Computed values

NaTlTe2 (P-6m2) | hybrid DFT (HSE06) | theoretical E$_{gap}$ with SO coupling 0.00 eV